Simulation summary

DFT-r2SCAN gives CaPd9Sn2 (P4/mmm) a mean net atomic charge of Ca from Bader analysis of 1.33 e, a mean net atomic charge of Pd from Bader analysis of -0.35 e and a mean net atomic charge of Sn from Bader analysis of 0.89 e.

DFT-r2SCAN gives Nb2RhSi2 (P4/mbm) a partial DOS of Nb 4d states at E_F per eV and Nb atom of 1.08, a partial DOS of Rh 4d states at E_F per eV and Rh atom of 0.64 and a partial DOS of Si 3p states at E_F per eV and Si atom of 0.046.

DFT (LDA) predicts that a neutral O vacancy (site 2 of 3) in Sn3GeO8 (C222) (36-atom simulation cell, with respect to the elemental phases) (remark: doubtful: it includes the strain energy of another functional's geometry) has a formation enthalpy of 4.3 eV.

DFT-PBEsol gives NaCu3ZrTe2S2 (Cmm2) a volume per atom of 23 Å³/atom.

DFT-r2SCAN gives TaNi4Ga3 (R-3m) a resistivity–mean free path product along the worst axis of 12.9 ×10⁻¹⁶ Ω m².

r²SCAN+DMFT at 600 K with a fixed double counting gives lambda-MoFe2 a magnetic-ion share of the DMFT DOS at the gap edge where that share is smaller (0 if gapless or if a wide band sets the gap) of 0.00 %.

r²SCAN+rVV10 predicts that the cubic TmTl(100)/cubic CoAl2O4(100) interface (remark: this method failed a lab check: work of separation) has a work of separation (WoS) of 4.33 J m-2.

r²SCAN+rVV10 gives CaYbAsBr (R3m) a reflectance at 450 nm of 26 %, a reflectance at 550 nm of 23 %, a reflectance at 633 nm of 19 % and a reflectance at 650 nm of 19 %.